First-principles data

1. Pd3NiGeSi3 in Pm, no. 6: PET-OMat-S (machine-learned potential) unit-cell volume (Z = 1) 118.0 Å³
2. InGaZnO4 in R3m: r2SCAN+D3(BJ)-ATM unit-cell volume (hexagonal axes, 21 atoms) 243.2 Å³
3. GaAlAs2 in P3m1, no. 156: PET-OMAD-S (machine-learned potential) unit-cell volume 91.32 Å³, number of formula units Z 1
4. TaSn2PtS8 in P2/m: r2SCAN+rVV10 unit-cell volume (Z = 1) 257.8 Å³, volume per atom 21.49 Å³
5. Mg3N2 in P63/mmc, no. 194: SevenNet-0 (machine-learned potential) unit-cell volume (Z = 2) 128.9 Å³
6. NaCaAs in P-62m, no. 189: HSE unit-cell volume 219.8 Å³, number of formula units Z 3
7. Cd2Al2Se5 in P-3m1, no. 164: rVV10 unit-cell volume 230.4 Å³, number of atoms in the cell 9, volume per atom 25.60 Å³
8. NbW4Ge2Si8 in I4/mmm, no. 139: GGA-PBEsol unit-cell volume 415.2 Å³, number of atoms in the cell 30
9. SrAl2Ge2 in I4/mmm, no. 139: r²SCAN unit-cell volume 223.7 Å³, number of atoms in the cell 10
10. K2CoBr6 in R-3m, no. 166: r2SCAN+U+rVV10 unit-cell volume (hexagonal axes) 764.4 Å³, number of formula units Z 3
11. ZnBi2O4 in C2/m, no. 12: GGA-PBEsol unit-cell volume 209.1 Å³, number of atoms in the cell 14
12. TiTaW2Mo4 in P4/mmm, no. 123: GGA-PBEsol unit-cell volume 124.9 Å³, number of formula units Z 1